DFT results

HSE06 predicts that PdPmSbO6 in P-31c (remark: 4f levels left out) has a calculated band gap Eg of 3.6 eV.
LDA (VWN) predicts that InCuAu in P-6m2 has a calculated band gap Eg of 0.0 eV.
HSE06+D3 gives C8H6N2O2S4 in P-1 a calculated band gap Eg of 2.0 eV.
HSE06 gives Ca4SiP4 in P4_2/nmc a calculated band gap Eg of 1.2 eV.
HSE06 gives SrCaMgAs2 in Cmc21 a calculated band gap Eg of 1.5 eV.
r2SCAN predicts that La2NiSi2 in C2/m has a calculated band gap Eg of 0.0 eV.
r2SCAN predicts that Y5Mg2Ni2 in Cmce has a calculated band gap Eg of 0.0 eV.
HISS+SOC predicts that BiAsSeTe2 in R-3m (keeping the BiSbSeTe2 lattice) has a calculated band gap Eg of 0.3 eV.
LDA (VWN) gives VGe2 in P6222 a calculated band gap Eg of 0.0 eV.
r2SCANh predicts that Pb4SSe2Te in R3m (biaxially strained by +3% in the (11-20) plane) has a calculated band gap Eg of 1.1 eV.
HSE06 gives Mg5SrP4 in P-3m1 a calculated band gap Eg of 1.9 eV.
HSE06 gives TaGaCdO5 in C2/c a calculated band gap Eg of 4.1 eV.